CuS (Fm-3m) by HSE06 → calculated band gap 0.00 eV
Cs2Cu3F12Ir (R-3m) by r2SCAN+U → calculated band gap 0.51 eV
CoCsSe3Ti (P21/m) by HSE06 → calculated band gap 0.86 eV
(NO)2(B2F7)(BF4) (C2) by HSE06 → calculated band gap 4.54 eV
Mo2NbSi6 (C222), (001) plane strained biaxially by +2%, remaining dimensions unchanged by r2SCAN+rVV10 → calculated band gap 0.00 eV
MgPdZn2 (I4/mmm) by optB86b-vdW → calculated band gap 0.00 eV
C10H12O4N2 (P-1) by HSE06 → calculated band gap 5.21 eV
AuInPd (I4mm), uniaxially strained by -1.5% along [001] by r2SCAN → calculated band gap 0.00 eV
FeAg3F7 (Cmmm), +3.6% shear strain between [100] and [001] by WC → calculated band gap 0.00 eV
Cu5HfSc4 (110) (P4/mmm), 9.0 Å thick film by r2SCAN → calculated band gap 0.00 eV
layered FeHLiO5S by HSE06 → calculated band gap 4.18 eV
C3H4BN2Cl3 (P-1) by HSE06 → calculated band gap 5.69 eV
F5Nb (C2/m) by rev-vdW-DF2 → calculated band gap 4.91 eV
As2GeZn (P-42c) by r2SCAN+rVV10 → calculated band gap 0.00 eV; vs experiment: As2GeZn (chalcopyrite, I-42d): band gap 1.15 eV (300 K)
MgCdGe2As4 (I-4) by PBE0 → calculated band gap 1.66 eV
HgIn2Se3 (C2/m) by r2SCAN+rVV10 → calculated band gap 1.47 eV
In2NY6 (Fm-3m) by r2SCAN → calculated band gap 0.00 eV
La2Th3 (R-3m) by r2SCAN+rVV10 → calculated band gap 0.00 eV
NbNi2O5 (I4mm) by r2SCAN+U → calculated band gap 0.00 eV
K2CuP4O12 (Cc) by r2SCAN → calculated band gap 1.77 eV
AlVO4 (R-3) by HSE06 → calculated band gap 4.53 eV
GeS2 (P6222) by DD-r2SCANH with spin-orbit coupling → calculated band gap 2.80 eV; vs experiment: GeS2 (amorphous): optical gap 3.2 eV (298 K, approximate)
Sr4Bi4Mn2Nb4O23 (C2/m) by HSE06 → calculated band gap 2.14 eV
CaIr3Si2 (Imma) by r2SCAN → calculated band gap 0.00 eV